Calculated properties

Task: estimate the HSE06 result for SnIn<sub>3</sub>ZnP<sub>5</sub> (C222) (temperature: 300).
Answer: lattice thermal conductivity along c at 300 K by the Boltzmann equation in HSE06 37.62 W/(m K)

Task: estimate the HSE06 result for MgB<sub>4</sub> (magnesium tetraboride) (Pnma) (temperature: 300).
Answer: lattice thermal conductivity along c at 300 K by the Boltzmann equation in HSE06 13.93 W/(m K)